compound	symmetry	method	wavelength (dip in reflectance) [nm]	reflectance (dip in reflectance) [%]
KAg3Br6	Cmmm	r2SCAN+rVV10	410	4
Hf₂ZrNb intermetallic	P4/mmm, tetragonal	r²SCAN	420	40
Sn4Sb3Se	Cmmm	r2SCAN+rVV10	620	73
copper gold silicide CuAuSi	F-43m, cubic	r²SCAN	420	24